TaIr$_2$ in P2/m, No. 10 was studied in MACE-MPA-0 (machine-learned potential), where its conventional cell volume (Z = 2) equals 92.40 Å³.

Tl2UPuSe4 in P2/m was studied in r2SCAN+rVV10, where its cell volume V equals 240.1 Å³ and its number of atoms in the cell equals 8.